Computed values

1. Cu2BeSiTe4 in I-42m: HSE06+D3 total spin moment 0.00 μB per formula unit
2. TiRuS3 in Pm: r²SCAN+rVV10 total spin moment 0.00 μB per formula unit
3. Bi2MnO6 in P42/mnm: r²SCAN+U total spin moment 0.00 μB per formula unit
4. Cu4ZnCdO8 in F-43m: LDA total spin moment 0.00 μB per formula unit
5. Ni4AgCu in Amm2: vdW-DF-C09 (remark: another spin order may be lower) total spin moment 1.85 μB per formula unit
6. LiMg4Ni3O8 in P4/mmm: r2SCAN total spin moment 0.00 μB per formula unit
7. PoTe in P2: r²SCAN+rVV10 total spin moment 0.00 μB per formula unit
8. NiRhF6 in R-3: OFR2 total spin moment 2.98 μB per formula unit
9. Gd3Pt2AuIn3 in P-62m: v2-sregTM (remark: another spin order may be lower) total spin moment 21.49 μB per formula unit
10. Zr3Ti3B2S4 in P3m1: r2SCAN total spin moment 0.00 μB per formula unit
11. ErCoSi in P4/nmm: r²SCAN+SOC (remark: other calculations of this phase find no net moment) total spin moment 3.29 μB per formula unit
12. tungsten trioxide in Cmcm: r²SCAN+rVV10 total spin moment 0.00 μB per formula unit
13. Mg4ReN4 in P-43m: PBE (remark: another spin order may be lower) total spin moment 2.08 μB per formula unit
14. VCrSn in P4/nmm: r2SCAN total spin moment 0.00 μB per formula unit
15. SrAl3AmO7 in Cmm2: r2SCAN total spin moment 0.00 μB per formula unit
16. LuAP in P63/mmc: HSE06 total spin moment 0.00 μB per formula unit
17. Sc3C2 in Fddd: r2SCAN (remark: the magnetic order is undecided) total spin moment 0.99 μB per formula unit
18. La2I3 in R-3m: PBE total spin moment 0.82 μB per formula unit
19. Ba2MgH6 in P63mc: r²SCAN+rVV10 total spin moment 0.00 μB per formula unit
20. Gd2MnCo2 in Immm: HSE06 (remark: doubtful: it relaxed to a cell whose proportions differ from the given one's by over 8%; another spin order may be lower) total spin moment 8.49 μB per formula unit
21. CoNi3S4 in P-43m: rVV10 total spin moment 1.42 μB per formula unit
22. cubic GeTe in Fm-3m: HSE06 total spin moment 0.00 μB per formula unit
23. RbCu3O2 in C2/c: PBEsol total spin moment 0.00 μB per formula unit
24. NaLiGa2Ge2Se8 in P-4: r²SCAN+rVV10 total spin moment 0.00 μB per formula unit